[GGA-PBEsol] HfZrCAs (P4/mmm): resistivity times mean free path, ρλ (mean over directions) = 12.38 10⁻¹⁶ Ω m², resistivity times mean free path, ρλ (in the basal plane) = 12.78 10⁻¹⁶ Ω m², resistivity times mean free path, ρλ (along c) = 11.64 10⁻¹⁶ Ω m², Poisson's ratio (Hill average) = 0.239, longitudinal speed of sound in a polycrystal = 5.834 km/s, transverse speed of sound in a polycrystal = 3.417 km/s